Calculated properties

Q: What does r²SCAN+rVV10 with HSE06 band edges give for orthorhombic MoO3(100) grown on cubic PoO2(110)?
A: The band offset VBM(film) − VBM(substrate) is -2.41 eV.

Task: estimate the r²SCAN+rVV10 with HSE06 band edges result for zinc-blende BeTe(110) grown on tetragonal AgInS2(110), fit 2 (remark: this method missed its lab check).
Answer: band offset VBM(film) − VBM(substrate) 0.30 eV and band offset CBM(film) − CBM(substrate) 1.23 eV

Q: What does r²SCAN+rVV10 with HSE06 band edges give for tetragonal ScVO4(110) grown on TiO2(100) (P42/mnm), fit 2?
A: The band offset VBM(film) − VBM(substrate) is -0.738 eV and the band offset CBM(film) − CBM(substrate) is 0.0265 eV.

Q: What does r²SCAN+rVV10 with HSE06 band edges give for P4/nmm ThOSe(001) on I41/a SrZnF4(001)?
A: The band offset VBM(film) − VBM(substrate) is 4.67 eV and the band offset CBM(film) − CBM(substrate) is -1.67 eV.

Q: What does r²SCAN+rVV10 with HSE06 band edges give for orthorhombic CaTiO3(100) grown on tetragonal CuGaS2(110)?
A: The band offset VBM(film) − VBM(substrate) is -2.91 eV and the band offset CBM(film) − CBM(substrate) is -1.16 eV.

Q: What does r²SCAN+rVV10 with HSE06 band edges give for orthorhombic PbCl2(001) grown on X1-La2SiO5(100)?
A: The band offset VBM(film) − VBM(substrate) is 0.10 eV.

Task: estimate the r²SCAN+rVV10 with HSE06 band edges result for monoclinic HfO2(10-1) grown on zinc-blende ZnTe(110).
Answer: band offset VBM(film) − VBM(substrate) -2.87 eV and band offset CBM(film) − CBM(substrate) 0.758 eV

Task: estimate the r²SCAN+rVV10 with HSE06 band edges result for tetragonal ZnGeP2(100) grown on hexagonal ZnO(11-20).
Answer: band offset VBM(film) − VBM(substrate) 1.58 eV and band offset CBM(film) − CBM(substrate) 0.928 eV

Task: estimate the r²SCAN+rVV10 with HSE06 band edges result for Fd-3m Si(111) on I23 Bi12SiO20(110).
Answer: band offset VBM(film) − VBM(substrate) 1.96 eV and band offset CBM(film) − CBM(substrate) -0.295 eV

Q: What does r²SCAN+rVV10 with HSE06 band edges give for orthorhombic SrCaGe(100) grown on cubic SrTe(100)?
A: The band offset VBM(film) − VBM(substrate) is 1.78 eV and the band offset CBM(film) − CBM(substrate) is 0.443 eV.

Task: estimate the r²SCAN+rVV10 with dielectric-dependent hybrid r²SCAN band edges result for Fd-3m Ge(110) on P-4m2 Ga2AsP(112) [zincblende (110)], fit 2 (remark: not checked against measurements).
Answer: band offset VBM(film) − VBM(substrate) 0.88 eV

Task: estimate the r²SCAN+rVV10 with HSE06 band edges result for rhombohedral BiAlO3(11-20) grown on tetragonal CdZnTe2(100) [zincblende (110)], fit 2.
Answer: band offset VBM(film) − VBM(substrate) -2.42 eV and band offset CBM(film) − CBM(substrate) -0.270 eV

Task: estimate the r²SCAN+rVV10 with HSE06 band edges result for cubic CdSe(100) grown on tetragonal InGaAs2(001) [zincblende (100)], fit 4 (remark: not checked against measurements).
Answer: band offset VBM(film) − VBM(substrate) -0.71 eV and band offset CBM(film) − CBM(substrate) 0.12 eV

Q: What does r²SCAN+rVV10 with HSE06 band edges give for tetragonal Ba2SnO4(001) grown on chalcopyrite AgInTe2(001)?
A: The band offset VBM(film) − VBM(substrate) is -1.33 eV and the band offset CBM(film) − CBM(substrate) is 2.30 eV.

Q: What does r²SCAN+rVV10 with HSE06 band edges give for orthorhombic Bi2SiO5(110) grown on orthorhombic Bi2GeO5(110)?
A: The band offset VBM(film) − VBM(substrate) is -0.0725 eV and the band offset CBM(film) − CBM(substrate) is 0.133 eV.

Task: estimate the r²SCAN+rVV10 with HSE06 band edges result for tetragonal AgGaSe2(101) grown on cubic CdTe(110).
Answer: band offset VBM(film) − VBM(substrate) -0.405 eV and band offset CBM(film) − CBM(substrate) -0.307 eV

Task: estimate the r²SCAN+rVV10 with dielectric-dependent hybrid r²SCAN band edges result for I-42d AgInTe2(001) on F-43m AgI(100), fit 2 (remark: not checked against measurements).
Answer: band offset VBM(film) − VBM(substrate) 0.73 eV and band offset CBM(film) − CBM(substrate) -1.31 eV

Task: estimate the r²SCAN+rVV10 with HSE06 band edges result for P-3m1 La2O2S(01-11) on I4/mmm Th2N2Te(102).
Answer: band offset VBM(film) − VBM(substrate) -2.38 eV and band offset CBM(film) − CBM(substrate) -0.346 eV

Task: estimate the r²SCAN+rVV10 with HSE06 band edges result for cubic GaSb(110) grown on tetragonal ZnSnAs2(110) (remark: not checked against measurements).
Answer: band offset VBM(film) − VBM(substrate) 0.51 eV and band offset CBM(film) − CBM(substrate) 0.49 eV

Q: What does r²SCAN+rVV10 with HSE06 band edges give for cubic K2O(111) grown on tetragonal BaO2(001)?
A: The band offset VBM(film) − VBM(substrate) is 2.62 eV and the band offset CBM(film) − CBM(substrate) is 1.98 eV.

Task: estimate the r²SCAN+rVV10 with HSE06 band edges result for orthorhombic SrGa2Te4(010) grown on rhombohedral SnSb2Te4(0001).
Answer: band offset VBM(film) − VBM(substrate) 0.40 eV and band offset CBM(film) − CBM(substrate) 1.02 eV

Task: estimate the r²SCAN+rVV10 with HSE06 band edges result for orthorhombic As2SO6(001) grown on hexagonal MoTe2(0001).
Answer: band offset VBM(film) − VBM(substrate) -2.77 eV and band offset CBM(film) − CBM(substrate) 1.74 eV

Q: What does r²SCAN+rVV10 with HSE06 band edges give for cubic RbCaF3(110) grown on rhombohedral BaTiO3(11-20)?
A: The band offset VBM(film) − VBM(substrate) is -3.03 eV and the band offset CBM(film) − CBM(substrate) is 2.02 eV.

Task: estimate the r²SCAN+rVV10 with HSE06 band edges result for cubic CaS(100) grown on rhombohedral RbErS2(10-11), fit 2 (remark: 4f levels left out).
Answer: band offset VBM(film) − VBM(substrate) 0.727 eV and band offset CBM(film) − CBM(substrate) 0.960 eV

Q: What does r²SCAN+rVV10 with HSE06 band edges give for SiO2(100) (P41212) grown on sillenite Bi12GeO20(110)?
A: The band offset VBM(film) − VBM(substrate) is -1.89 eV and the band offset CBM(film) − CBM(substrate) is 2.30 eV.

Task: estimate the r²SCAN+rVV10 with HSE06 band edges result for monoclinic Gd3BiO3(100) grown on rock-salt LiF(100) (remark: 4f levels left out).
Answer: band offset VBM(film) − VBM(substrate) 8.29 eV and band offset CBM(film) − CBM(substrate) -2.94 eV

Q: What does r²SCAN+rVV10 with HSE06 band edges give for rhombohedral Ga2O3(0001) grown on cubic InP(111)A, fit 2?
A: The band offset VBM(film) − VBM(substrate) is -4.00 eV and the band offset CBM(film) − CBM(substrate) is -0.744 eV.

Q: What does r²SCAN+rVV10 with HSE06 band edges give for Fm-3m NaCl(110) on Cmcm BaPdS2(110)?
A: The band offset VBM(film) − VBM(substrate) is -3.32 eV and the band offset CBM(film) − CBM(substrate) is 2.17 eV.

Q: What does r²SCAN+rVV10 with HSE06 band edges give for thortveitite-type In2Si2O7(110) grown on orthorhombic Sr3P4(100)?
A: The band offset VBM(film) − VBM(substrate) is -3.62 eV and the band offset CBM(film) − CBM(substrate) is -0.34 eV.

Task: estimate the r²SCAN+rVV10 with HSE06 band edges result for cubic Li3Sb(110) grown on orthorhombic In4Te3(010).
Answer: band offset VBM(film) − VBM(substrate) 0.52 eV and band offset CBM(film) − CBM(substrate) 1.08 eV

Task: estimate the r²SCAN+rVV10 with HSE06 band edges result for tetragonal K2HgO2(110) grown on hexagonal GaS(0001).
Answer: band offset VBM(film) − VBM(substrate) 0.833 eV and band offset CBM(film) − CBM(substrate) 1.84 eV

Task: estimate the r²SCAN+rVV10 with HSE06 band edges result for cubic ZnSe(110) grown on tetragonal CuAlSe2(110).
Answer: band offset VBM(film) − VBM(substrate) -0.479 eV and band offset CBM(film) − CBM(substrate) -0.447 eV